1. kyanite-type Al$_{2}$GeO$_{5}$, missing O atom (V$_\text{O}$), Wyck. 2i, x/a = 0.25, y/b = 0.51, z/c = 0.73: r2SCAN with HSE06 band edges (remark: further charges may be stable) transition level ε(0/+2) measured from the VBM 2.60 eV, transition level ε(0/+2) measured down from the CBM 3.44 eV
2. double perovskite Sr$_{2}$CaWO$_{6}$ (P2$_{1}$/c, No. 14), Li replacing Ca (Li$_\text{Ca}$): r2SCAN with HSE06 band edges transition level ε(−1/0) measured from the VBM 1.19 eV, transition level ε(−1/0) measured down from the CBM 3.44 eV
3. rutile GeO2 (P42/mnm), vacancy of O next to a vacancy of O: HSE06 (remark: v_O–v_O(+4) may not be converged) transition level ε(+2/+4) measured from the VBM 1.38 eV, transition level ε(+2/+4) measured down from the CBM 2.36 eV
4. SrCaZnP$_{2}$ (Cmc2$_{1}$, No. 36), missing P atom (V$_\text{P}$), 4a site at (0, 0.42, 0.8): DD-RSH-CAM (remark: further charges may be stable) transition level ε(+1/+2) measured from the VBM 0.36 eV, transition level ε(+1/+2) measured down from the CBM 0.85 eV